Computed values

Within HISS, AlB4N4P in R3m, no. 160 (+1.2% [11-20]/[1-100] shear strain) is found to have a strain energy of 0.755 meV per atom and a τ_shear of 2.594 GPa.
Within r2SCAN+rVV10, HgCdS2 (mercury cadmium sulfide) in R3m, no. 160 (for T = 300 K) is found to have a frequency below which phonons contribute 50% of κL in 100 nm grains of 53 1/cm and a frequency below which phonons contribute 90% of κL in 100 nm grains of 119 1/cm.
Al4CO4 in Cmc21, no. 36 (-1% uniaxial strain parallel to [010]) was studied in r2SCAN+D3(BJ)-ATM (remark: without LO-TO splitting), where its maximum zone-center phonon frequency (no LO-TO splitting) equals 929 1/cm.
the Zr-Au-Zn compound ZrAu2Zn8 in Immm, no. 71 was studied in r²SCAN, where its EFG tensor eigenvalue Vzz for Zr equals -4.83 ×10²¹ V/m², its ηQ(Zr) equals 0.42, its Zr NQCC (absolute value) equals 20.6 MHz and its frequency of the uppermost Zr NQR line equals 5.97 MHz.
ScPt(110) [Pm-3m] deposited on Dy2O3(110) [Ia-3] was studied in r2SCAN+rVV10, where its shortest film–substrate distance equals 1.97 Å and its interface dipole potential step ΔV equals 1.90 eV.
Within r2SCAN+D3(BJ), C4H7BrClNS2 in Cc is found to have a computed minimum direct band gap of 2.528 eV.
Within rVV10, Br3F in Cmc21, no. 36 (at 6 gigapascals) is found to have a lowest zone-center optical phonon frequency (negative if imaginary) of 22.48 1/cm.
I-4 Ni3P(110) on P213 CoSi(110) was studied in r2SCAN+rVV10, where its work of separation equals 2.72 J m⁻², its shortest film–substrate distance equals 2.20 Å and its contact potential across the interface equals -0.214 eV.
Within HSE06, the (0001) face of CaBi2O6 (calcium bismuth oxide) in P-31m, no. 162 (terminated by half a layer of Ca, with 3 O beneath, from the bulk band edges) is found to have a surface ionisation energy of 7.27 eV.
Within r²SCAN, the Sr-Mg-In compound Sr2Mg3In2 in C2/m, no. 12 is found to have a N(EF) of 0.50 per eV per atom.
Within r²SCAN, the Pt-Cu compound Pt7Cu in Fm-3m, no. 225 is found to have a plasma frequency ωp of 7.14 eV, an rms electron group velocity at EF of 4.85 ×10⁵ m/s and a ρ0λ product of 5.19 ×10⁻¹⁶ Ω m².
InNb3O9 (indium niobium oxide) in P21, no. 4 was studied in r²SCAN, where its electron DOS effective mass equals 1.3 m0, its CB effective density of states at room temperature equals 3.5e+19 cm^-3, its gap to the next-higher conduction band equals 0.29 eV, its mh equals 5.3 m0, its mh* (DOS) equals 10 m0 and its hole effective density of states (Nv) at room temperature equals 8.3e+20 cm^-3.
C4H12Cl4FeP in P63mc was studied in r2SCAN+rVV10, where its Pugh's ratio B/G equals 1.75, its longitudinal speed of sound equals 3.03 km s⁻¹, its S-wave velocity VS equals 1.73 km s⁻¹, its average sound speed v_avg equals 1.92 km s⁻¹, its Debye characteristic temperature equals 241 K and its κL,min equals 0.64 W/mK.
Within r²SCAN, Ge3LaRh6Sb in P-6m2, no. 187 is found to have a Ge NQCC (absolute value) of 36.5 MHz, a frequency of the uppermost Ge NQR line of 5.99 MHz, an EFG tensor eigenvalue Vzz for Sb of 2.01 ×10²¹ V/m², a ηQ(Sb) of 0.00, a Sb NQCC (absolute value) of 26.4 MHz and a frequency of the uppermost Sb NQR line of 7.92 MHz.
Within r²SCAN, Pt2S4Sb in I41/a, no. 88 is found to have a S NQCC (absolute value) of 5.27 MHz and a frequency of the uppermost S NQR line of 3.00 MHz.
Within WC, CsCdAlP2 (cesium cadmium aluminum phosphide) in C2/m, no. 12 (remark: doubtful) is found to have a harmonic mean of the directional hole effective masses of 0.669 m0.
Within r2SCAN+rVV10, Na2CePaSe4 in P2/m is found to have a distance to the convex hull of 37 meV per atom, a cohesive energy of 4.74 eV per atom, a ρ of 5.71 g/cm^3 and a DFT+SOC formation energy of -1.694 eV per atom.
Interstitial Mg in MgO in Fm-3m (in the growth that favours it most) was studied in r2SCAN with HSE06 band edges (remark: further charges may be stable), where its formation energy with the Fermi level at midgap equals 5.67 eV.
Al(110) [Fm-3m] deposited on LaAlO3(10-14) [R-3c] was studied in r2SCAN+rVV10, where its shortest film–substrate distance equals 1.77 Å and its interface dipole potential step ΔV equals 0.31 eV.
Within MS-PBEl, the Mn-Al compound Mn3Al5 in Cmmm, no. 65 (remark: doubtful: it includes the strain energy of another functional's geometry) is found to have a heat of formation of -0.25 eV per atom.
Within GGA-PBEsol, KLi2VO4 (potassium lithium vanadium oxide) in I-42m, no. 121 is found to have a static dielectric constant of 8.4.
Cu2CrSe4 in P-42m was studied in r2SCAN + SOC, where its valence-band spin-splitting energy equals 0.00 meV and its CB spin splitting equals 0.00 meV.
Within r²SCAN, the Sr-Pd-Au-In compound Sr2PdAuIn4 in Amm2, no. 38 is found to have an avg. Bader vol. (Sr) of 19.9 Å³, an avg. Bader vol. (Pd) of 25.1 Å³, an avg. Bader vol. (Au) of 28.5 Å³ and an avg. Bader vol. (In) of 27.1 Å³.
Within r²SCAN, the Cr-Pd-Au compound CrPd2Au6 in C2/m, no. 12 is found to have a C11 of 183 GPa, a C12 of 142 GPa, a C13 of 134 GPa, a C22 of 183 GPa, a C23 of 139 GPa and a C33 of 188 GPa.